formula & space group & method & electronic density of states N(E$_{F}$) with SO coupling [per eV per atom] \\
\hline
orthorhombic PdCu$_{6}$Au$_{5}$ & Immm & r2SCAN & 0.25 \\
CsRb2NpCl8 & P2/m & r2SCAN+rVV10 & 0.59 \\
hexagonal Zr$_{5}$MnBi$_{3}$ & P$\bar{6}$2m & r2SCAN & 0.55 \\
tetragonal Pd$_{3}$PtCu$_{12}$ & P4/mmm & r2SCAN & 0.39 \\